Computed values

We ran r2SCAN+rVV10 on a neutral V_Zr center in CdI2-type ZrSe2 (Zr-rich) and found that its change of net moment is 0.0 μB. We ran r²SCAN on a neutral Ba vacancy in Ba3Ti3O6(BO3)2 (P-62m) (Ba-rich) and found that its change of net moment is 0.0 μB. We ran r2SCAN+U on a neutral Mo vacancy in VMoO2 (Pc) (Mo-rich) and found that its change of net moment is 4 μB. When a neutral V_Ni center in alpha-NiMoO4 (site 4g at 0 0.19 0, Ni-rich) is calculated with r2SCAN+U, the change of net moment is -4 μB. When a neutral V_B center in Co3(BO3)2 kotoite (B-rich) is calculated with r2SCAN+U, the change of net moment is 1 μB. We ran r²SCAN on a neutral V_Ge center in pyrochlore In2Ge2O7 (Ge-rich) and found that its change of net moment is 0.0 μB. When a neutral V_Zr center in ZrNCl (R-3m) (Zr-rich) is calculated with r2SCAN+rVV10, the change of net moment is 0.0 μB. We ran r2SCAN+U on a neutral V_Cr center in KCr(SO4)2 (P-3) (Cr-rich) and found that its change of net moment is -6 μB.